DFT results

TeO3 in R-3c, electrons by PBEsol on HSE06 bands -> DOS effective mass including valley degeneracy at 300 K 0.52 m_0, effective density of states (300 K) 0.95 ×10¹⁹ per cm³, modeled Seebeck coefficient at a carrier concentration of 1 × 10¹⁸ cm⁻³ and 300 K -360 μV K⁻¹, PF_max (model, 300 K) 3.8 μW/(cm K²), high-frequency dielectric constant ε∞ 4.30, static dielectric constant ε0 12.9